Calculated properties

According to PBEsol, Ca8CoPt (Fm-3m, no. 225) (remark: doubtful) has an excess enthalpy over a mechanical mixture of Pm-3m Ca4Co and Pm-3m Ca4Pt of -4.293 meV/atom.